Computed values

r2SCAN+U gives NiAsO3 [P1] a heat of formation of -1.16 eV/atom.
PET-OMat-S (machine-learned potential) predicts that SnZnS₂ [P3̄m1] has a heat of formation of -0.39 eV/atom.
LDA gives SiS2 [Pa-3] a heat of formation of -0.40 eV/atom. In experiments on SiS2 (Ibam), the formation enthalpy is -250.6 kJ/mol (298 K).
r2SCAN predicts that TiTaGeC [P-6m2] has a heat of formation of -0.72 eV/atom.
r2SCAN predicts that Sc₈Si₄S₅ [C2/m] has a heat of formation of -1.42 eV/atom.
rVV10 gives Sc₂BiSb [P3m1] ((2,2) superlattice) (remark: doubtful: it includes the strain energy of another functional's geometry) a heat of formation of -0.79 eV/atom.
r2SCAN+U gives Fe₂(SeO₃)₃ [P6₃/m] a heat of formation of -1.18 eV/atom. Experiment gives Fe2(SeO3)3 (phase not stated) a formation enthalpy of -1706.2 kJ/mol, or -1.2631 eV/atom (298 K).
PET-OMat-S (machine-learned potential) predicts that Ru₂Ni₇PtPd₂ [I4mm] has a heat of formation of 0.05 eV/atom.
r2SCAN predicts that Pu₃GeC [P6₃/mmc] has a heat of formation of -0.55 eV/atom.
r2SCAN gives ZrNb₂Al₄ [I4/mmm] a heat of formation of -0.47 eV/atom.
r2SCAN+U gives MnFe5(PO4)6 [P1] a heat of formation of -2.17 eV/atom.
r2SCAN predicts that FePd₂Au [P4/mmm] has a heat of formation of -0.14 eV/atom.
r2SCAN gives Zr10GeSb6 [P-31m] a heat of formation of -0.88 eV/atom.
r2SCAN predicts that CaAgSn₃ [I4mm] has a heat of formation of -0.20 eV/atom.
HSE06 predicts that MgLa₂Zn₃Al₄ [P4̄m2] has a heat of formation of -0.43 eV/atom.
r2SCAN gives SrBiO3 [C2/m] a heat of formation of -1.98 eV/atom.
r2SCAN gives Cu₂VO₅ [Pnnm] a heat of formation of -1.44 eV/atom.
LDA predicts that MnFeNi4Cu2N2 [I4/mmm] (remark: not the ground state; doubtful: it includes the strain energy of another functional's geometry) has a heat of formation of -0.20 eV/atom.
PBEsol gives AgAuTa₂S₆ [C2/m] a heat of formation of -0.72 eV/atom.
TM predicts that Ba2TiMnSe6 [P-3m1] (remark: doubtful: it includes the strain energy of another functional's geometry) has a heat of formation of -1.41 eV/atom.
PET-OMat-S (machine-learned potential) predicts that Sc₂TiN₂ [Immm] has a heat of formation of -1.51 eV/atom.
rev-vdW-DF2 predicts that Dy₂Ge₆O₂Se₇ [P3̄m1] has a heat of formation of -1.11 eV/atom.
RPBE gives CdI2-type GeI2 [P-3m1] (remark: it relaxed far from the starting structure) a heat of formation of -0.33 eV/atom. When GeI2 (P-3m1) is measured, the formation enthalpy is -88.002 kJ/mol (298 K).
r2SCAN gives Zr3HgC2Sb2 [R-3m] a heat of formation of -0.70 eV/atom.